Computed values

Pr2MgSn4 in Pnma was studied in PBEsol (remark: 4f moments left out), where its magnetic moment equals 0.00 μB/formula unit. Within HISS, GaAlCo2Ir2Ca4 in C2 (remark: another spin order may be lower) is found to have a magnetic moment of 3.27 μB/formula unit. Cu2Co2YMg in Imm2 was studied in WC (remark: another spin order may be lower), where its magnetic moment equals 1.64 μB per formula unit. NbTa3Se2 in P4mm was studied in r²SCAN+D4, where its net magnetic moment equals 0.00 μB/formula unit. Within r²SCAN+rVV10, AlLiSiSe4 in I-4 is found to have a net moment of 0.00 μB/formula unit. Within r2SCAN, VAgF6 in P2_1/c is found to have a net moment of 0.00 μB/formula unit. Pt5Cu2Ge in Cmmm was studied in r2SCAN, where its magnetic moment per formula unit equals 0.00 μB. Nb4Cu2O11 in Cc was studied in r2SCAN, where its magnetic moment equals 0.00 μB per formula unit. ZrO2 in P-62m was studied in r2SCAN, where its net magnetic moment equals 0.00 μB per formula unit. AuTlS2 in I-42d was studied in optB86b-vdW, where its total magnetic moment equals 0.00 μB per formula unit. Within SCAN0, C14H24CoN2O15P4 in C2/c (remark: doubtful: the run may have ended in a false, metastable or unconverged electronic or spin state; another spin order may be lower) is found to have a net moment of 1.00 μB/formula unit. Cu3Ni3Co in Imm2 was studied in OFR2 (remark: another spin order may be lower), where its total spin moment per formula unit equals 2.85 μB. Within r2SCAN, Tm2O3 in R-3c (remark: 4f moments left out) is found to have a total magnetic moment of 0.00 μB per formula unit. CeKSe4 in P4/nbm was studied in r²SCAN+rVV10, where its net magnetic moment equals 0.00 μB/formula unit. CdP2 in Pna21 was studied in r²SCANh, where its total magnetic moment equals 0.00 μB/formula unit. Nb10C7 in C2/m was studied in r2SCAN, where its total magnetic moment equals 0.00 μB/formula unit. Within r²SCAN+rVV10, ScYSe3 in Fddd is found to have a net moment of 0.00 μB/formula unit. Os3UB2 in P6/mmm was studied in PBE, where its total magnetic moment equals 0.00 μB per formula unit. Within r2SCAN, Al3Co2Rh in P4/mmm (remark: other calculations of this phase find no net moment) is found to have a magnetic moment of 0.59 μB per formula unit. Mn2PI in Cm was studied in LDA, where its total spin moment equals 0.00 μB/formula unit. Within r2SCAN, Np3BiNa4S8 in R-3m is found to have a total spin moment per formula unit of 12.0 μB. Within optPBE-vdW, Cu2USr2S5 in C2/m is found to have a total magnetic moment per formula unit of 2.0 μ_B. Pb2BaF6 in P-62m was studied in r²SCAN+rVV10, where its net moment equals 0.00 μB/formula unit. Within r2SCAN, Au2ZrMg in Fm-3m is found to have a total magnetic moment of 0.00 μB per formula unit.